Simulation summary

- glassy Hf₀.₇₄Si₀.₂₆O₀.₉₃₈N₀.₇₀₈: r2SCAN+rVV10 (remark: a learned potential made the glass) vibrational contribution to the entropy at 300 K 2.23 k_B per atom, zero-point energy (ZPE) 77.9 meV/atom
- glassy Ge₃₇Sb₁₉Se₄₄: r2SCAN+rVV10 (remark: a learned potential made the glass) vibrational contribution to the entropy at 300 K 4.96 k_B per atom, zero-point energy (ZPE) 25.4 meV/atom
- glassy 74.2SnO₂·17In₂O₃·8.8Ga₂O₃: r2SCAN+rVV10 (remark: a learned potential made the glass) vibrational contribution to the entropy at 300 K 2.43 k_B per atom, zero-point energy (ZPE) 67.2 meV/atom
- melt-quenched amorphous Ti₅₃Zr₄₇: DFT (r2SCAN) (remark: a learned potential made the glass; some cells are partly ordered) vibrational contribution to the entropy at 300 K 4.28 k_B per atom, zero-point energy (ZPE) 29.0 meV/atom
- amorphous Zr54Ta24Ti22 oxide: r2SCAN+rVV10 (remark: a learned potential made the glass) vibrational contribution to the entropy at 300 K 2.26 k_B per atom, zero-point energy (ZPE) 70.7 meV/atom
- glassy 66.3SnO₂-30.1MgO-3.6Ga₂O₃ (mol%): r2SCAN+rVV10 (remark: a learned potential made the glass) vibrational contribution to the entropy at 300 K 2.26 k_B per atom, zero-point energy (ZPE) 69.8 meV/atom
- amorphous Ga16Se84: r2SCAN+rVV10 (remark: a learned potential made the glass) vibrational contribution to the entropy at 300 K 5.08 k_B per atom, zero-point energy (ZPE) 25.7 meV/atom
- glassy 60HfO₂-40WO₃ (mol%): r2SCAN+rVV10 (remark: a learned potential made the glass; the cells have voids) vibrational contribution to the entropy at 300 K 2.53 k_B per atom, zero-point energy (ZPE) 71.4 meV/atom
- glassy Si₄₁.₅N₅₃.₅H₅ (mass density 2.8 g cm⁻³): r2SCAN+rVV10 (remark: a learned potential made the glass) vibrational contribution to the entropy at 300 K 1.198 k_B per atom, zero-point energy (ZPE) 116 meV/atom
- glassy Si₃₃Se₆₇: r2SCAN+rVV10 (remark: a learned potential made the glass) vibrational contribution to the entropy at 300 K 4.16 k_B per atom, zero-point energy (ZPE) 39.8 meV/atom
- glassy 57.3In₂O₃·24.5Ga₂O₃·18.2ZnO: r2SCAN+rVV10 (remark: a learned potential made the glass) vibrational contribution to the entropy at 300 K 2.61 k_B per atom, zero-point energy (ZPE) 62.7 meV/atom
- glassy 89Ta₂O₅·11Sc₂O₃: r2SCAN+rVV10 (remark: a learned potential made the glass) vibrational contribution to the entropy at 300 K 2.41 k_B per atom, zero-point energy (ZPE) 72.0 meV/atom